DFT results

1. ErPO4 [I41/amd], Ca on Er's site, in the growth that favours it most: r2SCAN with HSE06 band edges (remark: further charges may be stable) defect formation energy at mid-gap -1.17 eV
2. CaSi(BO₃)₂ [R3̄], La replacing Ca, in the growth limit that most favours this defect: r2SCAN with HSE06 band edges defect formation energy at mid-gap 0.20 eV
3. La3BO3N2 [Pnma], N vacancy, site 4c at 0.24 0.25 0.3, in the growth that favours it most: r2SCAN with HSE06 band edges (remark: further charges may be stable) defect formation energy at mid-gap -0.23 eV
4. Na₃SiSe₄ [P2₁/c], Sb replacing Se, 4e position (0.48, 0.15, 0.22), grown under conditions most conducive to this defect: r2SCAN+rVV10 with HSE06 band edges defect formation energy at mid-gap 2.14 eV
5. Ag₂CdSnS₄ [I4̄2m], Dy replacing Cd, in the growth limit that most favours this defect: r2SCAN+rVV10 with HSE06 band edges defect formation energy at mid-gap 1.06 eV
6. YSc₃O₆ [Ia3̄], O vacancy, in the growth limit that most favours this defect: r2SCAN with HSE06 band edges (remark: further charges may be stable) defect formation energy at mid-gap -1.37 eV
7. GaAlSb₂ [R3m], H interstitial, in the growth limit that most favours this defect: r2SCAN+rVV10 with HSE06 band edges defect formation energy at mid-gap 1.82 eV
8. low-temperature germanium disulphide [Fdd2], Ga replacing Ge, 8a site (0, 0, 0), most favorable growth conditions for the defect: r2SCAN+rVV10 with HSE06 band edges (remark: further charges may be stable) defect formation energy at mid-gap 0.37 eV
9. scandium orthoaluminate perovskite [Pnma], F replacing O, 4c site (0.46, 0.25, 0.62), most favorable growth conditions for this defect: r2SCAN with HSE06 band edges (remark: further charges may be stable) defect formation energy at mid-gap -0.40 eV
10. Li₂PdO₂ [Immm], Li vacancy, in the growth limit that most favours this defect: r2SCAN with HSE06 band edges (remark: further charges may be stable) defect formation energy at mid-gap 0.57 eV
11. orthorhombic zinc silicon nitride, Zn antisite on the Si site, in the growth limit that most favours this defect: r2SCAN with HSE06 band edges (remark: further charges may be stable) defect formation energy at mid-gap 3.54 eV
12. SrThBr6 [Pmma], Th on Sr's site, in the growth that favours it most: r2SCAN+rVV10 with HSE06 band edges (remark: further charges may be stable) defect formation energy at mid-gap -2.51 eV
13. Sr₂TaN₃ [Cmc2₁], N vacancy, 8b (0.14 0.2 0.53), allowed μi giving the lowest defect E_form: r2SCAN with HSE06 band edges (remark: further charges may be stable) defect formation energy at mid-gap 0.29 eV
14. Y3AlO6 [Cmc21], Al on Y's site, site 8b at 0.19 0.39 0.04, in the growth that favours it most: r2SCAN with HSE06 band edges (remark: further charges may be stable) defect formation energy at mid-gap 1.61 eV
15. alpha-selenious anhydride, O vacancy, 8h position, fractional coordinates 0.06, 0.83, 0, optimal growth conditions for forming this defect: r2SCAN+rVV10 with HSE06 band edges (remark: further charges may be stable; The perfect crystal gains by a distortion that a defect or a carrier set off in another calculation, so it is probably unstable at 0 K, and these numbers are for the undistorted form) defect formation energy at mid-gap 1.02 eV
16. GeSi₂O₆ [C2/c], Cl replacing O, at (0.11, 0.12, 0.55), Wyckoff 8f, defect E_form minimized over allowed chemical potentials: r2SCAN with HSE06 band edges defect formation energy at mid-gap 1.75 eV
17. Mg₂InPN₄ [Pmn2₁], Al replacing Mg, in equilibrium with the competing phases the host would decompose into: r2SCAN with HSE06 band edges defect formation energy at mid-gap -0.41 eV
18. chalcopyrite BeGeN₂, Sb replacing Ge, in equilibrium with the competing phases the host would decompose into: r2SCAN with HSE06 band edges (remark: further charges may be stable) defect formation energy at mid-gap 2.79 eV
19. Sr₃WN₄ [Pmn2₁], vanadium replacing W, in the growth limit that most favours this defect: r2SCAN with HSE06 band edges defect formation energy at mid-gap 1.49 eV
20. Rb₂TbScTe₄ [P2/m], Rb vacancy, 1a site (0, 0, 0), most favorable growth conditions for the defect: r2SCAN+rVV10 with HSE06 band edges (remark: further charges may be stable) defect formation energy at mid-gap -0.05 eV
21. AgCuAl2O4 [P-6m2], Ag vacancy, in the growth that favours it most: r2SCAN with HSE06 band edges (remark: further charges may be stable) defect formation energy at mid-gap 0.12 eV
22. Na₂Ga₂GeO₆ [C2/m], H interstitial, in the growth limit that most favours this defect: r2SCAN with HSE06 band edges (remark: further charges may be stable) defect formation energy at mid-gap 0.50 eV
23. tuite (tricalcium orthophosphate), Li replacing Ca, 6c site (0, 0, 0.2), most favorable growth conditions for this defect: r2SCAN with HSE06 band edges (remark: further charges may be stable) defect formation energy at mid-gap -0.80 eV
24. lithium niobite (LiNbO₂) [R3m], C replacing O, 3a site (0, 0, 0.59), most favorable growth conditions for the defect: r2SCAN with HSE06 band edges defect formation energy at mid-gap 1.91 eV